Simulation summary

Np2LaBa3O9 [Cm]; HSE06; calculated band gap: 2.76 eV
Au5Pd12Mn [C2/m]; r2SCAN; calculated band gap: 0.00 eV
SnAg2Te2S [Cc]; HSE06; calculated band gap: 0.29 eV
Heusler TiNi2Ga [Fm-3m]; PBEsol; calculated band gap: 0.00 eV
Pd8TeS [P-4]; HSE12s; calculated band gap: 0.00 eV
PtCaAs2 [P2/m]; HSE06; calculated band gap: 0.00 eV
CoIr2Ta [Ama2]; HSEsol+SOC; calculated band gap: 0.00 eV
Co3MnN4 [I-42m]; HSE06; calculated band gap: 0.00 eV
RbLiZnSe2 [I-4m2]; PBEsol+D3; calculated band gap: 1.93 eV
InAuAs2 [C2/m]; r2SCAN; calculated band gap: 0.00 eV
C9H5ClN2O2 [P-1]; HSE06; calculated band gap: 3.40 eV
Mg0.75Ni0.25MoO4 [P2/c], random substitutional alloy; HSE06; calculated band gap: 3.64 eV
tetragonal perovskite TiBaO3; r²SCAN0; calculated band gap: 4.43 eV [measured: band gap 3.2 eV (undoped)]
CaAuInAl [C2/m]; r2SCAN; calculated band gap: 0.00 eV
CsSbS2 [R3m]; LDA; calculated band gap: 0.63 eV
antifluorite Rb2S; PBE; calculated band gap: 1.96 eV